First-principles data

HSE06 gives C9H6DyN3O7 in #2 (remark: 4f levels left out) a calculated band gap energy Eg of the free-standing monolayer of 3.36 eV.
r2SCAN predicts that CePdHg in P-62m has a mean atomic volume of 23.1 Å³/atom.
HSE06 + SOC gives CB electrons in PtAsP in #198 a thermopower S with 1e+18 carriers/cm³ at 900 K of -612 μV/K, a thermopower S with 1e+19 carriers/cm³ at 900 K of -443 μV/K, a thermopower S with 1e+20 carriers/cm³ at 900 K of -266 μV/K and a thermopower S with 1e+21 carriers/cm³ at 900 K of -149 μV/K.
r2SCAN gives CrNiP in #62 a shortest Ni–P bond length of 2.22 Å and a shortest Cr–P bond length of 2.43 Å.